Task: estimate the r2SCAN, of the electrons alone, at long wavelengths result for sodium magnesium orthophosphate (Pca2₁, #29).
Answer: birefringence Δn 0.003 and refraction index 1.497